zircon LuVO₄, (100) face by r2SCAN => valence band maximum below the vacuum level 7.7 eV
rhombohedral CsTbS₂ (cesium terbium sulfide) (No. 166), (101̄1) face, terminated by half a layer of Cs, with S beneath, from the bulk band edges by r2SCAN+rVV10 (remark: 4f levels left out) => valence band maximum below the vacuum level 4.2 eV
orthorhombic SrGa₂Te₂Se₂ (No. 66), (011) face by r2SCAN => valence band maximum below the vacuum level 5.9 eV
orthorhombic SeS (No. 70), (133) face, SeS-terminated, with SeS and SeS beneath, from the bulk band edges by HSE06 => valence band maximum below the vacuum level 5.7 eV